Simulation summary

Al4CdSb4S (#160) / PET-OMat-S (machine-learned potential) / G_Hill 25.43 GPa / isotropic Young's modulus in the Voigt–Reuss–Hill (VRH) scheme 64.87 GPa / single-crystal elastic constant C11 86.22 GPa / single-crystal elastic constant C12 30.31 GPa / single-crystal elastic constant C13 26.39 GPa / single-crystal elastic constant C33 95.01 GPa
Ni4Co15Fe (#123) / PET-OMat-S (machine-learned potential) / G_Hill 90.70 GPa / isotropic Young's modulus in the Voigt–Reuss–Hill (VRH) scheme 232.9 GPa / single-crystal elastic constant C11 247.1 GPa / single-crystal elastic constant C12 149.1 GPa / single-crystal elastic constant C13 144.1 GPa / single-crystal elastic constant C33 247.0 GPa
Ga4SbPBi2 (#82) / MACE-MPA-0 (machine-learned potential) / G_Hill 23.26 GPa / isotropic Young's modulus in the Voigt–Reuss–Hill (VRH) scheme 60.53 GPa / single-crystal elastic constant C11 71.11 GPa / single-crystal elastic constant C12 41.05 GPa / single-crystal elastic constant C13 40.80 GPa / single-crystal elastic constant C33 68.94 GPa
TiCoCuSn (F-43m) / vdW-DF2 / G_Hill 17.81 GPa / isotropic Young's modulus in the Voigt–Reuss–Hill (VRH) scheme 50.91 GPa / single-crystal elastic constant C11 127.0 GPa / single-crystal elastic constant C12 115.7 GPa / single-crystal elastic constant C44 36.59 GPa / polycrystalline Poisson's ratio ν (Hill average) 0.429
SnMg2SiN4 (#8), superlattice, 1/1 stacking / PET-OMAD-S+D3(BJ) (machine-learned potential) / G_Hill 70.24 GPa / isotropic Young's modulus in the Voigt–Reuss–Hill (VRH) scheme 182.1 GPa / Γ-point frequency of the computational cell's topmost phonon branch 900.9 1/cm / polycrystalline Poisson's ratio ν (Hill average) 0.296 / polycrystalline longitudinal sound velocity 7.505 km s⁻¹ / polycrystalline transverse sound velocity 4.037 km s⁻¹
Ti2FeN (P63/mmc) / r2SCAN (remark: doubtful) / G_Hill 68.59 GPa / isotropic Young's modulus in the Voigt–Reuss–Hill (VRH) scheme 176.3 GPa / single-crystal elastic constant C11 286.6 GPa / single-crystal elastic constant C12 143.1 GPa / single-crystal elastic constant C13 49.91 GPa / single-crystal elastic constant C33 212.9 GPa
Ga3Ba2Ge (#191) / MACE-MPA-0 (machine-learned potential) / G_Hill 25.99 GPa / isotropic Young's modulus in the Voigt–Reuss–Hill (VRH) scheme 62.49 GPa / single-crystal elastic constant C11 77.57 GPa / single-crystal elastic constant C12 18.26 GPa / single-crystal elastic constant C13 17.46 GPa / single-crystal elastic constant C33 56.49 GPa
CrSnO2 (P63/mmc) / PBEsol / G_Hill 54.65 GPa / isotropic Young's modulus in the Voigt–Reuss–Hill (VRH) scheme 145.8 GPa / single-crystal elastic constant C11 248.7 GPa / single-crystal elastic constant C12 109.2 GPa / single-crystal elastic constant C13 71.44 GPa / single-crystal elastic constant C33 315.2 GPa
iron palladium (FePd) (#141) / MEAM (force field) / G_Hill 37.95 GPa / isotropic Young's modulus in the Voigt–Reuss–Hill (VRH) scheme 105.5 GPa / single-crystal elastic constant C11 183.6 GPa / single-crystal elastic constant C12 149.3 GPa / single-crystal elastic constant C13 140.5 GPa / single-crystal elastic constant C33 202.9 GPa
ZnMo3 (#223) / PET-OMat-S (machine-learned potential) / G_Hill 39.23 GPa / isotropic Young's modulus in the Voigt–Reuss–Hill (VRH) scheme 110.7 GPa / single-crystal elastic constant C11 247.7 GPa / single-crystal elastic constant C12 184.3 GPa / single-crystal elastic constant C44 45.22 GPa / polycrystalline Poisson's ratio ν (Hill average) 0.410
ordered Cd0.5Hg0.5Se (#122) / PET-OMAD-S (machine-learned potential) / G_Hill 14.50 GPa / isotropic Young's modulus in the Voigt–Reuss–Hill (VRH) scheme 39.70 GPa / single-crystal elastic constant C11 61.01 GPa / single-crystal elastic constant C12 45.31 GPa / single-crystal elastic constant C13 45.57 GPa / single-crystal elastic constant C33 61.55 GPa
GaCoRuTa (#215) / MACE-MPA-0 (machine-learned potential) / G_Hill 94.76 GPa / isotropic Young's modulus in the Voigt–Reuss–Hill (VRH) scheme 253.3 GPa / Γ-point frequency of the computational cell's topmost phonon branch 255.7 1/cm / ΔE vs. F-43m order -24.95 meV atom⁻¹ / polycrystalline Poisson's ratio ν (Hill average) 0.336 / polycrystalline longitudinal sound velocity 5.620 km s⁻¹
Cd2SePo (I-42d) / PBEsol / G_Hill 12.70 GPa / isotropic Young's modulus in the Voigt–Reuss–Hill (VRH) scheme 34.70 GPa / single-crystal elastic constant C11 53.67 GPa / single-crystal elastic constant C12 37.91 GPa / single-crystal elastic constant C13 38.10 GPa / single-crystal elastic constant C33 52.79 GPa
AlIrTiMg (#216) / r2SCAN / G_Hill 80.68 GPa / isotropic Young's modulus in the Voigt–Reuss–Hill (VRH) scheme 207.6 GPa / single-crystal elastic constant C11 217.2 GPa / single-crystal elastic constant C12 134.2 GPa / single-crystal elastic constant C44 125.6 GPa
TaW4TiN6 (P-6m2) / MACE-MPA-0 (machine-learned potential) / G_Hill 150.5 GPa / isotropic Young's modulus in the Voigt–Reuss–Hill (VRH) scheme 400.1 GPa / single-crystal elastic constant C11 638.3 GPa / single-crystal elastic constant C12 305.5 GPa / single-crystal elastic constant C13 237.1 GPa / single-crystal elastic constant C33 680.4 GPa
SnZnCl6 (#143) / PET-MAD-S 1.6+D3(BJ) (machine-learned potential) / G_Hill 10.65 GPa / isotropic Young's modulus in the Voigt–Reuss–Hill (VRH) scheme 28.11 GPa / Γ-point frequency of the computational cell's topmost phonon branch 370.1 1/cm / ΔE vs. R-3 order 12.33 meV atom⁻¹ / polycrystalline Poisson's ratio ν (Hill average) 0.320 / polycrystalline longitudinal sound velocity 3.380 km s⁻¹
Ca6S5 (#12) / MACE-MPA-0+D3(BJ) (machine-learned potential) / G_Hill 36.04 GPa / isotropic Young's modulus in the Voigt–Reuss–Hill (VRH) scheme 87.22 GPa / polycrystalline Poisson's ratio ν (Hill average) 0.210 / polycrystalline longitudinal sound velocity 6.267 km s⁻¹ / polycrystalline transverse sound velocity 3.797 km s⁻¹ / elastic-constant Debye temperature T_D 431.9 K
AlAgMg2 (#194) / EAM (force field) / G_Hill 15.17 GPa / isotropic Young's modulus in the Voigt–Reuss–Hill (VRH) scheme 41.73 GPa / single-crystal elastic constant C11 92.67 GPa / single-crystal elastic constant C12 66.68 GPa / single-crystal elastic constant C13 33.38 GPa / single-crystal elastic constant C33 69.54 GPa
Mg4Pt5Cu (P4/mmm) / MACE-MPA-0 (machine-learned potential) / G_Hill 53.09 GPa / isotropic Young's modulus in the Voigt–Reuss–Hill (VRH) scheme 140.0 GPa / single-crystal elastic constant C11 214.7 GPa / single-crystal elastic constant C12 77.22 GPa / single-crystal elastic constant C13 114.3 GPa / single-crystal elastic constant C33 134.0 GPa
Cs2TeSeS4 (P1) / PET-OMAD-S (machine-learned potential) / G_Hill 6.33 GPa / isotropic Young's modulus in the Voigt–Reuss–Hill (VRH) scheme 16.69 GPa / Γ-point frequency of the computational cell's topmost phonon branch 454.2 1/cm / polycrystalline Poisson's ratio ν (Hill average) 0.318 / polycrystalline longitudinal sound velocity 2.502 km s⁻¹ / polycrystalline transverse sound velocity 1.292 km s⁻¹
MgSn2Pb2Te5 (#160) / PET-OMat-S (machine-learned potential) / G_Hill 18.55 GPa / isotropic Young's modulus in the Voigt–Reuss–Hill (VRH) scheme 48.02 GPa / single-crystal elastic constant C11 59.42 GPa / single-crystal elastic constant C12 23.87 GPa / single-crystal elastic constant C13 31.70 GPa / single-crystal elastic constant C33 56.39 GPa
2H-AlAuO2 / PBEsol / G_Hill 75.84 GPa / isotropic Young's modulus in the Voigt–Reuss–Hill (VRH) scheme 201.1 GPa / single-crystal elastic constant C11 316.9 GPa / single-crystal elastic constant C12 100.6 GPa / single-crystal elastic constant C13 106.6 GPa
ordered Cd0.4Hg0.6Te (#160) / PBEsol / G_Hill 14.02 GPa / isotropic Young's modulus in the Voigt–Reuss–Hill (VRH) scheme 37.83 GPa / single-crystal elastic constant C11 64.95 GPa / single-crystal elastic constant C12 32.57 GPa / single-crystal elastic constant C13 28.06 GPa / single-crystal elastic constant C33 68.14 GPa
Rh3Mg2In (P4/mmm) / PET-OMat-S (machine-learned potential) / G_Hill 63.64 GPa / isotropic Young's modulus in the Voigt–Reuss–Hill (VRH) scheme 162.7 GPa / single-crystal elastic constant C11 186.4 GPa / single-crystal elastic constant C12 91.60 GPa / single-crystal elastic constant C13 88.62 GPa / single-crystal elastic constant C33 192.1 GPa